Within PET-OMAD-S (machine-learned potential), ordered In0.25Ga0.75Sb0.75As0.25 (Cm, monoclinic) is found to have a lowest q = 0 optical phonon frequency ν_opt (minus sign if imaginary) of 38.76 1/cm. CsKF2 (R-3m) (on the lattice of RbKF2) was studied in DFT-PBEsol, where its lowest q = 0 optical phonon frequency ν_opt (minus sign if imaginary) equals 86.45 1/cm, its ε∞ (isotropic average) equals 2.378, its direction-averaged n(0) equals 1.542 and its birefringence (ne − no) equals -0.021.